Computed values

With r2SCAN+U, we obtain for bismuth iron chromium oxide (R3, no. 146) a sizes of spin moments (with spin-orbit coupling, Fe) of 3.93 μB, a sizes of spin moments (with spin-orbit coupling, Cr) of 2.34 μB and a net spin moment (with spin-orbit coupling) of 2.00 μB per formula unit.